Calculated properties

Bi3AlO6 (space group Cmc2_1), n-type carriers by HSE06 + SOC → S at carrier concentration 1e+18 cm⁻³ and T = 300 K -609 uV/K, S at carrier concentration 1e+19 cm⁻³ and T = 300 K -412 uV/K, S at carrier concentration 1e+20 cm⁻³ and T = 300 K -218 uV/K, S at carrier concentration 1e+21 cm⁻³ and T = 300 K -51 uV/K
CsPt2Se3 (space group R-3m), holes in the valence band by r2SCAN + SOC (remark: The undoped crystal's own electrons and holes change the coefficient by 10 μV/K or more up to 10¹⁹ per cm³ at 900 K, and the second set's often at heavier doping and lower temperature too. Those values, of which some even have their sign reversed, hang on the gap, and on giving electrons and holes the same relaxation time. r2SCAN usually makes a gap too narrow. HSE06 gives these bands a gap of 1.59 eV) → S at carrier concentration 1e+18 cm⁻³ and T = 300 K 640 uV/K, S at carrier concentration 1e+19 cm⁻³ and T = 300 K 442 uV/K, S at carrier concentration 1e+20 cm⁻³ and T = 300 K 249 uV/K, S at carrier concentration 1e+21 cm⁻³ and T = 300 K 87 uV/K
KLi2As (space group Pmmn), electrons by HSE06 + SOC → S at carrier concentration 1e+18 cm⁻³ and T = 300 K -321 uV/K, S at carrier concentration 1e+19 cm⁻³ and T = 300 K -143 uV/K, S at carrier concentration 1e+20 cm⁻³ and T = 300 K -41 uV/K
TeO2 (space group Ima2), electrons by r2SCAN + SOC → S at carrier concentration 1e+18 cm⁻³ and T = 300 K -582 uV/K, S at carrier concentration 1e+19 cm⁻³ and T = 300 K -384 uV/K, S at carrier concentration 1e+20 cm⁻³ and T = 300 K -188 uV/K, S at carrier concentration 1e+21 cm⁻³ and T = 300 K -59 uV/K
LaSbF8 (space group P21/m), electrons by r2SCAN + SOC → S at carrier concentration 1e+18 cm⁻³ and T = 300 K -496 uV/K, S at carrier concentration 1e+19 cm⁻³ and T = 300 K -301 uV/K, S at carrier concentration 1e+20 cm⁻³ and T = 300 K -126 uV/K, S at carrier concentration 1e+21 cm⁻³ and T = 300 K -33 uV/K
Ca5Si2N6 (space group C2/m), holes by r2SCAN + SOC → S at carrier concentration 1e+18 cm⁻³ and T = 300 K 627 uV/K, S at carrier concentration 1e+19 cm⁻³ and T = 300 K 429 uV/K, S at carrier concentration 1e+20 cm⁻³ and T = 300 K 236 uV/K, S at carrier concentration 1e+21 cm⁻³ and T = 300 K 80 uV/K
BiMgTeO6 (space group P-31c), holes in the valence band by HSE06 + SOC → S at carrier concentration 1e+18 cm⁻³ and T = 300 K 6 uV/K, S at carrier concentration 1e+19 cm⁻³ and T = 300 K 6 uV/K, S at carrier concentration 1e+20 cm⁻³ and T = 300 K 9 uV/K, S at carrier concentration 1e+21 cm⁻³ and T = 300 K 26 uV/K
ZnIn2SnAs4 (space group I-42m), electrons by r2SCAN + SOC (remark: The undoped crystal's own electrons and holes change the coefficient by 10 μV/K or more up to 10¹⁸ per cm³ at 600 K and up to 10¹⁸ at 900 K, and the second set's often at heavier doping and lower temperature too. Those values hang on the gap, and on giving electrons and holes the same relaxation time. r2SCAN usually makes a gap too narrow. HSE06 gives these bands a gap of 0.49 eV) → S at carrier concentration 1e+18 cm⁻³ and T = 300 K -77 uV/K, S at carrier concentration 1e+19 cm⁻³ and T = 300 K -34 uV/K